[r2SCAN meta-GGA] LaNi₃PdB (P6/mmm, no. 191): E_hull = 1 meV per atom, cohesive energy per atom = 5.20 eV per atom, density of states at the Fermi energy = 0.42 per eV per atom, band-structure Sommerfeld coefficient γ_band = 6.00 mJ/(mol K²), volumetric mass density = 8.69 g/cm³
[r2SCAN meta-GGA] Y4BSeS2 (I-4m2): E_hull = 54 meV per atom, cohesive energy per atom = 5.67 eV per atom, density of states at the Fermi energy = 0.24 per eV per atom, band-structure Sommerfeld coefficient γ_band = 4.48 mJ/(mol K²), volumetric mass density = 4.89 g/cm³
[r2SCAN meta-GGA] Mn₃RhS₆ (R3̄, no. 148): E_hull = 85 meV per atom, cohesive energy per atom = 4.06 eV per atom, density of states at the Fermi energy = 0.41 per eV per atom, band-structure Sommerfeld coefficient γ_band = 9.7 mJ/(mol K²), volumetric mass density = 4.37 g/cm³
[PBEsol+DMFT] HfTaNb (Cm): electronic specific heat coefficient = 9.762 mJ/(mol K²)
[r2SCAN meta-GGA] CeY₂Pb₇ (Cmmm, no. 65): E_hull = 0.0 meV per atom, cohesive energy per atom = 3.69 eV per atom, density of states at the Fermi energy = 0.56 per eV per atom, band-structure Sommerfeld coefficient γ_band = 13.3 mJ/(mol K²), volumetric mass density = 10.19 g/cm³, DFT+SOC formation energy = -0.523 eV per atom
[r2SCAN+rVV10] Ca₃TeS₂ (P3̄m1, no. 164): vibrational entropy at 50 K = 15.0 J/(mol K), vibrational entropy at 100 K = 58.2 J/(mol K), vibrational entropy at 200 K = 136.2 J/(mol K), vibrational entropy at 298 K = 190.8 J/(mol K), vibrational entropy at 600 K = 291.6 J/(mol K), vibrational entropy at 1000 K = 367.2 J/(mol K)
[PBEsol+DMFT] CoBiSe (Pmn2₁, no. 31), in the unit cell of CoBiTe: electronic specific heat coefficient = 5.193 mJ/(mol K²)
[PBEsol+DMFT] HfRh4Zn2Si (P4/mmm): electronic specific heat coefficient = 3.912 mJ/(mol K²)
[r2SCAN meta-GGA] Ti₄Mo₂In₃C₃ (C2/c, no. 15): E_hull = 31 meV per atom, cohesive energy per atom = 5.59 eV per atom, density of states at the Fermi energy = 0.40 per eV per atom, band-structure Sommerfeld coefficient γ_band = 11.4 mJ/(mol K²), volumetric mass density = 7.19 g/cm³
[r2SCAN meta-GGA] Na2CuScF7 (Pnma): vibrational entropy at 50 K = 19 J/(mol K), vibrational entropy at 100 K = 74 J/(mol K), vibrational entropy at 200 K = 187 J/(mol K), vibrational entropy at 298 K = 276 J/(mol K), vibrational entropy at 600 K = 452 J/(mol K), vibrational entropy at 1000 K = 590 J/(mol K)
[r2SCAN meta-GGA] Hf3Mn2Si3 (Cmcm): E_hull = 43 meV per atom, cohesive energy per atom = 5.66 eV per atom, density of states at the Fermi energy = 0.54 per eV per atom, band-structure Sommerfeld coefficient γ_band = 10.16 mJ/(mol K²), volumetric mass density = 9.48 g/cm³, DFT+SOC formation energy = -0.715 eV per atom
[GGA-PBEsol] VCr (Pm3̄m, no. 221): mean linear expansion coefficient α at room temperature = 6.862 ppm/K, Grüneisen γ(300 K) = 1.569, constant-pressure heat capacity at room temperature = 45.82 J/(mol K), entropy (298.15 K) = 46.76 J/(mol K)
[r2SCAN meta-GGA] Sr₃RhSn₃ (C2/m, no. 12): E_hull = 29 meV per atom, cohesive energy per atom = 3.67 eV per atom, density of states at the Fermi energy = 0.52 per eV per atom, band-structure Sommerfeld coefficient γ_band = 8.61 mJ/(mol K²), volumetric mass density = 5.64 g/cm³, DFT+SOC formation energy = -0.727 eV per atom
[r2SCAN meta-GGA] Y₃Co₃Si₇ (Amm2, no. 38): E_hull = 10 meV per atom, cohesive energy per atom = 5.25 eV per atom, density of states at the Fermi energy = 0.43 per eV per atom, band-structure Sommerfeld coefficient γ_band = 13.3 mJ/(mol K²), volumetric mass density = 5.16 g/cm³
[PBEsol+DMFT] PtNi3Al4 (Cmmm): electronic specific heat coefficient = 8.088 mJ/(mol K²)
[r2SCAN meta-GGA] Sc₆RuTe₂ (P6̄2m, no. 189): E_hull = 0.0 meV per atom, cohesive energy per atom = 4.68 eV per atom, density of states at the Fermi energy = 0.96 per eV per atom, band-structure Sommerfeld coefficient γ_band = 20.43 mJ/(mol K²), volumetric mass density = 5.23 g/cm³, DFT+SOC formation energy = -0.787 eV per atom